Formula & Symmetry & Functional & Unit cell volume [Å³] & Number of formula units Z \\
\hline
monoclinic NbSe2Cl2 & C2/m, #12 & r2SCAN & 499.4 & 4 \\